First-principles data

r2SCAN+rVV10 with HSE06 band edges gives an O-for-Br substitution (O_Br) in Hg₂As₃Br in C2/c (under the most favorable growth conditions for the defect) an energy of formation for net charge +1 with the electron chemical potential at the VBM of 0.79 eV, an energy of formation for net charge 0 with the electron chemical potential at the VBM of 2.10 eV and an energy of formation for net charge -1 with the electron chemical potential at the VBM of 2.89 eV.
r2SCAN+rVV10 gives Fm-3m LaS(100) on P-3m1 BaMg2Sb2(0001) a shortest nearest-neighbor distance across the interface of 2.55 Å and an interface dipole barrier of -1.11 eV.
DFT (r2SCAN) gives Hf₂Ni₃As₃ in Pnma a shear modulus G of 68 GPa and an E of 179 GPa.
r2SCAN with HSE06 band edges predicts that a Be-for-B substitution (Be_B) in KCa₄(BO₃)₃ in Ama2 (4b site (0.25, 0.33, 0.82), under growth conditions most favorable to the defect) has a defect formation energy at mid-gap of -0.48 eV.
HSE06 with spin–orbit coupling gives the In₀.₆₈₇₅Al₀.₃₁₂₅As/GaSb heterojunction, strained to InAs (110) a conduction band lineup (GaSb measured from In₀.₆₈₇₅Al₀.₃₁₂₅As) of 0.697 eV, a valence band lineup (In₀.₆₈₇₅Al₀.₃₁₂₅As measured from GaSb) of -0.724 eV, a calculated bandgap of In₀.₆₈₇₅Al₀.₃₁₂₅As of 0.647 eV and a calculated bandgap of GaSb of 0.619 eV.
DFT (r2SCAN) predicts that Ca₂HfRuO₆ in P2₁/c has a mass density of 6.29 g/cc.
r2SCAN+rVV10 gives NiTi₄Te₈ in C2/m a net spin moment of 0.0 Bohr magnetons per atom.
r2SCAN shifted to the HSE06 gap gives Pb2O3 in R-3c a refractive index at 589 nm (E ⊥ c) of 3.82 and a refractive index along the c axis at 589 nm of 3.01.
DFT (r2SCAN) predicts that Sc₃AsS₂ in Immm has a 44 component of the elastic stiffness tensor in Voigt notation of 45.1 GPa, a 55 component of the elastic stiffness tensor in Voigt notation of 97.3 GPa and a 66 component of the elastic stiffness tensor in Voigt notation of 46.0 GPa.
DFT (r2SCAN) gives BiO₂ (dibismuth tetroxide) in C2/c a min. optical phonon freq. at Γ (imag. as negative) of 55.78 cm^-1.
DFT (r2SCAN) predicts that CaYNi in Cmcm has a mass density of 3.82 g/cc, an energy relative to the most stable decomposition products of 26 meV per atom, a cohesive energy (E_coh) of 3.84 eV per atom and a density of states at the Fermi level of 0.71 per eV per atom.
DFT (r2SCAN) predicts that A15 Nb₃Ir has a mean onsite force constant of the niobium atoms of 200 N/m and a mean onsite force constant of the iridium atoms of 160 N/m.
DFT (LDA) predicts that C6Al2Cl10N2S4 in P-1 (at 4.5 GPa) has a calculated lowest direct band-gap energy E_dir of 0.947 eV.
PBE0 predicts that YAgF₄ in P4/mmm has a static k value of 9.
DFT (r2SCAN) predicts that HfZrBi in P4/nmm has a real part of the relative permittivity at 633 nm of 4.2 and an imaginary dielectric function ε2(633 nm) of 21.
r2SCAN+rVV10 predicts that C₁₉H₁₄NOPS in P1̄ has a mean atomic volume of 11 A^3/atom.
r2SCAN+rVV10 gives P63/mmc WS2(0001) on P63/mmc AgCoO2(0001) a work of separation of 1.04 J m-2, a shortest nearest-neighbor distance across the interface of 2.29 Å and an interface dipole barrier of 0.57 eV.
DFT (r2SCAN) predicts that the 99Ru Mössbauer effect in ScZr₂Ru₃ in P3̄m1 has a ⟨δ⟩ relative to Ru metal of -0.07 mm/s.
r2SCAN+rVV10 predicts that a film of body-centered cubic Nb(110) on monoclinic B₄C(010) has a shortest nearest-neighbor distance across the interface of 2.15 Å.
hybrid DFT (HSE06) predicts that ZrCoAs in P4/nmm has an E_f of -0.1 eV per atom.
DFT (r2SCAN) predicts that Li₅TaO₅ in C2/m has a shear modulus G of 75 GPa and an E of 184 GPa.
r2SCAN with HSE06 band edges predicts that Cu₂As on top of Ge(001) (remark: this method failed its lab check) has a barrier height ΦBn of 0.25 eV and a barrier height ΦBp of 0.40 eV.
r2SCAN+U predicts that Fe₃F₈·2H₂O in P1̄ has a shear modulus G of 31.9 GPa, an E of 78.7 GPa, a Poisson's ratio ν of 0.23, a mass density of 3.19 g/cc, a bulk modulus (K) of 47.0 GPa and an elastic anisotropy index Aᵁ of 1.2.
r2SCAN+U gives NaLa₄S₅ in I4/m a B0 of 71 GPa.
DFT (r2SCAN) predicts that SrZrF₆ (strontium hexafluorozirconate) in Cmme has a magnitude of the Zr quadrupole coupling constant of 36.9 MHz and a highest-frequency Zr NQR line of 11.1 MHz.
DFT (r2SCAN) predicts that KTbP4O12 in P21 (remark: signs depend on the cell's orientation) has a nonlinear optical coefficient d22 of -0.27 pm/V, a nonlinear optical coefficient d23 of 0.24 pm/V, a nonlinear optical coefficient d16 of 0.10 pm/V and a nonlinear optical coefficient d14 of -0.09 pm/V.
DFT (r2SCAN) predicts that Tl₅BiF₈ in R3̄m has a VB1–VB2 splitting of 0.28 eV.
DFT (r2SCAN) predicts that CaPtIn₂ in Cmcm has a superconducting critical temperature Tc at μ* = 0.10 of 0.00 K and a superconducting critical temperature Tc at μ* = 0.16 of 0.00 K.
DFT (r2SCAN) gives niccolite (nickel monoarsenide) a B0 of 149 GPa.
DFT (r2SCAN) gives YCu₆Al₆ in Immm an electronic DOS at the Fermi energy of 0.23 per eV per atom.
r2SCAN+U predicts that Ba₂CaCu₂ZnO₆ in P4/mmm has a ΔE_hull of 59 meV per atom and a mass density of 5.38 g/cc.
DFT (r2SCAN) predicts that the (110) surface of MgSb2 in I4122 (remark: may be polar) has a γ_surf of 0.6 J m-2.